Simulation summary

η-carbide W4Ni2C / r2SCAN / constant-volume heat capacity (Cv, 50 K): 39.2 J/(mol K) / constant-volume heat capacity (Cv, 100 K): 94.5 J/(mol K) / constant-volume heat capacity (Cv, 200 K): 135.8 J/(mol K) / constant-volume heat capacity (Cv, 298 K): 151.9 J/(mol K) / constant-volume heat capacity (Cv, 600 K): 167.3 J/(mol K) / constant-volume heat capacity (Cv, 1000 K): 172.2 J/(mol K)
Ba2GeP2 (P21/c) / r2SCAN+rVV10 / constant-volume heat capacity (Cv, 50 K): 47.5 J/(mol K) / constant-volume heat capacity (Cv, 100 K): 84.5 J/(mol K) / constant-volume heat capacity (Cv, 200 K): 110.0 J/(mol K) / constant-volume heat capacity (Cv, 298 K): 117.5 J/(mol K) / constant-volume heat capacity (Cv, 600 K): 123.0 J/(mol K) / constant-volume heat capacity (Cv, 1000 K): 124.0 J/(mol K)
Ca2HoTaO6 (P21/c) / r2SCAN / constant-volume heat capacity (Cv, 50 K): 34 J/(mol K) / constant-volume heat capacity (Cv, 100 K): 90 J/(mol K) / constant-volume heat capacity (Cv, 200 K): 164 J/(mol K) / constant-volume heat capacity (Cv, 298 K): 200 J/(mol K) / constant-volume heat capacity (Cv, 600 K): 234 J/(mol K) / constant-volume heat capacity (Cv, 1000 K): 244 J/(mol K)
MgFeRhO4 (P4122) / r2SCAN+U / constant-volume heat capacity (Cv, 50 K): 9.8 J/(mol K) / constant-volume heat capacity (Cv, 100 K): 38.5 J/(mol K) / constant-volume heat capacity (Cv, 200 K): 95.9 J/(mol K) / constant-volume heat capacity (Cv, 298 K): 128.8 J/(mol K) / constant-volume heat capacity (Cv, 600 K): 161.0 J/(mol K) / constant-volume heat capacity (Cv, 1000 K): 169.4 J/(mol K)
platinum disulfide (PtS2) (Fd-3m) / r2SCAN / constant-volume heat capacity (Cv, 50 K): 12.0 J/(mol K) / constant-volume heat capacity (Cv, 100 K): 30.9 J/(mol K) / constant-volume heat capacity (Cv, 200 K): 56.4 J/(mol K) / constant-volume heat capacity (Cv, 298 K): 65.4 J/(mol K) / constant-volume heat capacity (Cv, 600 K): 72.3 J/(mol K) / constant-volume heat capacity (Cv, 1000 K): 73.8 J/(mol K); vs experimental value: PtS2 (P-3m1): heat capacity 65.9 J/(mol K) (298.15 K)
wurtzite beryllium telluride (BeTe) / r2SCAN / constant-volume heat capacity (Cv, 50 K): 12.2 J/(mol K) / constant-volume heat capacity (Cv, 100 K): 22.0 J/(mol K) / constant-volume heat capacity (Cv, 200 K): 34.8 J/(mol K) / constant-volume heat capacity (Cv, 298 K): 41.4 J/(mol K) / constant-volume heat capacity (Cv, 600 K): 47.4 J/(mol K) / constant-volume heat capacity (Cv, 1000 K): 49.0 J/(mol K)
K5Hf2F13 (C2/m) / r2SCAN / constant-volume heat capacity (Cv, 50 K): 112 J/(mol K) / constant-volume heat capacity (Cv, 100 K): 246 J/(mol K) / constant-volume heat capacity (Cv, 200 K): 384 J/(mol K) / constant-volume heat capacity (Cv, 298 K): 438 J/(mol K) / constant-volume heat capacity (Cv, 600 K): 482 J/(mol K) / constant-volume heat capacity (Cv, 1000 K): 492 J/(mol K)
AlVSbO6 (P42nm) / r2SCAN+U / constant-volume heat capacity (Cv, 50 K): 9.0 J/(mol K) / constant-volume heat capacity (Cv, 100 K): 41.4 J/(mol K) / constant-volume heat capacity (Cv, 200 K): 110.7 J/(mol K) / constant-volume heat capacity (Cv, 298 K): 154.8 J/(mol K) / constant-volume heat capacity (Cv, 600 K): 202.5 J/(mol K) / constant-volume heat capacity (Cv, 1000 K): 216.0 J/(mol K)
InSiTe3 (P-31m) / r2SCAN+rVV10 / constant-volume heat capacity (Cv, 50 K): 59.0 J/(mol K) / constant-volume heat capacity (Cv, 100 K): 90.0 J/(mol K) / constant-volume heat capacity (Cv, 200 K): 110.5 J/(mol K) / constant-volume heat capacity (Cv, 298 K): 117.5 J/(mol K) / constant-volume heat capacity (Cv, 600 K): 122.5 J/(mol K) / constant-volume heat capacity (Cv, 1000 K): 124.0 J/(mol K)
Sr2LaSbO6 (R-3) / r2SCAN / constant-volume heat capacity (Cv, 50 K): 49 J/(mol K) / constant-volume heat capacity (Cv, 100 K): 107 J/(mol K) / constant-volume heat capacity (Cv, 200 K): 173 J/(mol K) / constant-volume heat capacity (Cv, 298 K): 205 J/(mol K) / constant-volume heat capacity (Cv, 600 K): 236 J/(mol K) / constant-volume heat capacity (Cv, 1000 K): 244 J/(mol K)
NaCuC2 (P4/mmm) / r2SCAN / constant-volume heat capacity (Cv, 50 K): 23.6 J/(mol K) / constant-volume heat capacity (Cv, 100 K): 44.0 J/(mol K) / constant-volume heat capacity (Cv, 200 K): 67.6 J/(mol K) / constant-volume heat capacity (Cv, 298 K): 78.0 J/(mol K) / constant-volume heat capacity (Cv, 600 K): 89.2 J/(mol K) / constant-volume heat capacity (Cv, 1000 K): 94.4 J/(mol K)
Sr2PtRuO6 (C2/m) / r2SCAN / constant-volume heat capacity (Cv, 50 K): 39 J/(mol K) / constant-volume heat capacity (Cv, 100 K): 95 J/(mol K) / constant-volume heat capacity (Cv, 200 K): 165 J/(mol K) / constant-volume heat capacity (Cv, 298 K): 199 J/(mol K) / constant-volume heat capacity (Cv, 600 K): 234 J/(mol K) / constant-volume heat capacity (Cv, 1000 K): 244 J/(mol K)
Ca2GaNbO6 (P21/c) / r2SCAN / constant-volume heat capacity (Cv, 50 K): 21 J/(mol K) / constant-volume heat capacity (Cv, 100 K): 76 J/(mol K) / constant-volume heat capacity (Cv, 200 K): 156 J/(mol K) / constant-volume heat capacity (Cv, 298 K): 195 J/(mol K) / constant-volume heat capacity (Cv, 600 K): 233 J/(mol K) / constant-volume heat capacity (Cv, 1000 K): 243 J/(mol K)
RbBi2Br7 (P-1) / r2SCAN+rVV10 / constant-volume heat capacity (Cv, 50 K): 160 J/(mol K) / constant-volume heat capacity (Cv, 100 K): 216 J/(mol K) / constant-volume heat capacity (Cv, 200 K): 240 J/(mol K) / constant-volume heat capacity (Cv, 298 K): 245 J/(mol K) / constant-volume heat capacity (Cv, 600 K): 248 J/(mol K) / constant-volume heat capacity (Cv, 1000 K): 249 J/(mol K)
RbIn(SeO4)2 (R-3) / r2SCAN / constant-volume heat capacity (Cv, 50 K): 65 J/(mol K) / constant-volume heat capacity (Cv, 100 K): 120 J/(mol K) / constant-volume heat capacity (Cv, 200 K): 185 J/(mol K) / constant-volume heat capacity (Cv, 298 K): 223 J/(mol K) / constant-volume heat capacity (Cv, 600 K): 271 J/(mol K) / constant-volume heat capacity (Cv, 1000 K): 288 J/(mol K)
Ba2NdAlO5 (P21) / r2SCAN / constant-volume heat capacity (Cv, 50 K): 52.2 J/(mol K) / constant-volume heat capacity (Cv, 100 K): 103.5 J/(mol K) / constant-volume heat capacity (Cv, 200 K): 157.5 J/(mol K) / constant-volume heat capacity (Cv, 298 K): 183.6 J/(mol K) / constant-volume heat capacity (Cv, 600 K): 211.5 J/(mol K) / constant-volume heat capacity (Cv, 1000 K): 219.6 J/(mol K)
Ba5Ti2N6 (P-1) / r2SCAN / constant-volume heat capacity (Cv, 50 K): 87 J/(mol K) / constant-volume heat capacity (Cv, 100 K): 161 J/(mol K) / constant-volume heat capacity (Cv, 200 K): 237 J/(mol K) / constant-volume heat capacity (Cv, 298 K): 273 J/(mol K) / constant-volume heat capacity (Cv, 600 K): 308 J/(mol K) / constant-volume heat capacity (Cv, 1000 K): 318 J/(mol K)
Ag4Au4In (I4/mmm) / r2SCAN / constant-volume heat capacity (Cv, 50 K): 133.2 J/(mol K) / constant-volume heat capacity (Cv, 100 K): 192.6 J/(mol K) / constant-volume heat capacity (Cv, 200 K): 216.0 J/(mol K) / constant-volume heat capacity (Cv, 298 K): 220.5 J/(mol K) / constant-volume heat capacity (Cv, 600 K): 223.2 J/(mol K) / constant-volume heat capacity (Cv, 1000 K): 224.1 J/(mol K)
MgNi3F8 (R-3m) / r2SCAN+U+rVV10 / constant-volume heat capacity (Cv, 50 K): 31 J/(mol K) / constant-volume heat capacity (Cv, 100 K): 94 J/(mol K) / constant-volume heat capacity (Cv, 200 K): 200 J/(mol K) / constant-volume heat capacity (Cv, 298 K): 246 J/(mol K) / constant-volume heat capacity (Cv, 600 K): 284 J/(mol K) / constant-volume heat capacity (Cv, 1000 K): 294 J/(mol K)
AgAlGeO4 (I-4) / r2SCAN / constant-volume heat capacity (Cv, 50 K): 31.5 J/(mol K) / constant-volume heat capacity (Cv, 100 K): 60.9 J/(mol K) / constant-volume heat capacity (Cv, 200 K): 101.5 J/(mol K) / constant-volume heat capacity (Cv, 298 K): 126.7 J/(mol K) / constant-volume heat capacity (Cv, 600 K): 157.5 J/(mol K) / constant-volume heat capacity (Cv, 1000 K): 168.0 J/(mol K)
Sr2InRh3O8 (R3m) / r2SCAN / constant-volume heat capacity (Cv, 50 K): 46 J/(mol K) / constant-volume heat capacity (Cv, 100 K): 111 J/(mol K) / constant-volume heat capacity (Cv, 200 K): 216 J/(mol K) / constant-volume heat capacity (Cv, 298 K): 273 J/(mol K) / constant-volume heat capacity (Cv, 600 K): 326 J/(mol K) / constant-volume heat capacity (Cv, 1000 K): 340 J/(mol K)
cesium tetrafluoroberyllate (Cs2BeF4) (Pnma) / r2SCAN / constant-volume heat capacity (Cv, 50 K): 63.0 J/(mol K) / constant-volume heat capacity (Cv, 100 K): 97.3 J/(mol K) / constant-volume heat capacity (Cv, 200 K): 128.8 J/(mol K) / constant-volume heat capacity (Cv, 298 K): 144.9 J/(mol K) / constant-volume heat capacity (Cv, 600 K): 164.5 J/(mol K) / constant-volume heat capacity (Cv, 1000 K): 170.8 J/(mol K)
AgFe(SeO4)2 (C2/m) / r2SCAN+U / constant-volume heat capacity (Cv, 50 K): 54 J/(mol K) / constant-volume heat capacity (Cv, 100 K): 112 J/(mol K) / constant-volume heat capacity (Cv, 200 K): 184 J/(mol K) / constant-volume heat capacity (Cv, 298 K): 223 J/(mol K) / constant-volume heat capacity (Cv, 600 K): 272 J/(mol K) / constant-volume heat capacity (Cv, 1000 K): 289 J/(mol K)
In2Ga3As3S3 (Pmm2) / r2SCAN+rVV10 / constant-volume heat capacity (Cv, 50 K): 81 J/(mol K) / constant-volume heat capacity (Cv, 100 K): 158 J/(mol K) / constant-volume heat capacity (Cv, 200 K): 230 J/(mol K) / constant-volume heat capacity (Cv, 298 K): 252 J/(mol K) / constant-volume heat capacity (Cv, 600 K): 268 J/(mol K) / constant-volume heat capacity (Cv, 1000 K): 273 J/(mol K)